According to DFT-r2SCAN, HfNbGe in P6₃/mmc has a formation energy of -0.5 eV/atom.
At the DFT-r2SCAN level, NaTlF₄ in P3₁21 shows a formation energy of -2.4 eV/atom.
According to DFT-r2SCAN, La₃RhAl₃Ge₂ in P6̄2m has a formation energy of -0.8 eV/atom.
In the lab, CuInTe2 (I-42d) shows a formation enthalpy of -0.2775 eV/atom. According to DFT-r2SCAN, CuInTe2 in I-42d has a formation energy of -0.4 eV/atom.
At the r2SCAN+rVV10 level, CsYBe₂Br₈ in R3̄ shows a formation energy of -1.6 eV/atom.
At the r2SCAN+rVV10 level, C₂₀H₂₄Cl₄N₂O₄Pd in P1̄ shows a formation energy of -0.3 eV/atom.
At the DFT-r2SCAN level, HgBiP in R3m (remark: doubtful: it relaxed to a cell whose proportions differ from the given one's by over 8%) shows a formation energy of 0.1 eV/atom.
At the r2SCAN+U level, Ba₂CuFe₂F₁₄ in C2/c shows a formation energy of -2.8 eV/atom.
At the DFT-r2SCAN level, Pb₂MnPaS₅ in Cmc2₁ shows a formation energy of -1.1 eV/atom.
According to DFT-r2SCAN, BaIr2P2 in C2/c has a formation energy of -1.0 eV/atom.
At the SG4 level, In₂HgTe₂ in P2₁/m shows a formation energy of -0.2 eV/atom.
At the DFT-r2SCAN level, Zr₂RhIn in P4/mmm shows a formation energy of -0.6 eV/atom.
At the DFT-r2SCAN level, AgBiO₂ in P2₁/m shows a formation energy of -0.9 eV/atom.
At the DFT-r2SCAN level, Co₂RuIr₉ in P4/mmm shows a formation energy of 0.0 eV/atom.
According to DFT-r2SCAN, V5Fe10Ga4Si in I4/m has a formation energy of -0.2 eV/atom.
At the r2SCAN+rVV10 level, C₉H₆O₈Pb₂ in P1̄ shows a formation energy of -0.8 eV/atom.